Simulation summary

Task: estimate the r²SCAN+rVV10 result for NiPtF2(01-111) surface (space group R-3m) (half a layer of Pt termination above F).
Answer: Δz of surface Pt (positive away from the slab center) -1.04 Å